First-principles data

- Sn4Ag4Sc3 in Immm: r2SCAN lightness (L*) 78, redness (a*) -1, b* value 1, CIELAB chroma C* 1
- ordered HfSb0.5As0.5 in R3m: r2SCAN lightness (L*) 76, redness (a*) -1, b* value 0.00, CIELAB chroma C* 1
- InAuMg2La in I4mm: r2SCAN lightness (L*) 82, redness (a*) 0.00, b* value 6, CIELAB chroma C* 6
- ZnMo3Ti4 in Pmmm: r2SCAN lightness (L*) 81, redness (a*) -2, b* value 3, CIELAB chroma C* 4
- ordered YIn0.5Al0.5 in P4/mmm: r2SCAN lightness (L*) 82, redness (a*) 1, b* value 0.00, CIELAB chroma C* 1
- Sn4Ir3 in R-3m: r2SCAN lightness (L*) 74, redness (a*) 1, b* value 5, CIELAB chroma C* 5
- GaRhNiSc in F-43m: r2SCAN lightness (L*) 71, redness (a*) 1, b* value 0.00, CIELAB chroma C* 1
- YPd2In7 in I4/mmm: r2SCAN lightness (L*) 86, redness (a*) -1, b* value 3, CIELAB chroma C* 3
- Sn6Rh7Sc4 in Im-3m: r2SCAN lightness (L*) 79, redness (a*) -2, b* value 5, CIELAB chroma C* 6
- Au4Sr in C2/m: r2SCAN lightness (L*) 79, redness (a*) 1, b* value 4, CIELAB chroma C* 4
- ZnAg8Sc2 in C2/m: r2SCAN lightness (L*) 77, redness (a*) 1, b* value 4, CIELAB chroma C* 4
- CuPt2Pd2 in R-3m: r2SCAN lightness (L*) 87, redness (a*) 0.00, b* value 7, CIELAB chroma C* 7
- CuHf3C in Cmcm: r2SCAN lightness (L*) 77, redness (a*) 1, b* value 17, CIELAB chroma C* 17
- Al7Zn4Ag in P-3m1: r2SCAN lightness (L*) 93, redness (a*) 0.00, b* value -1, CIELAB chroma C* 1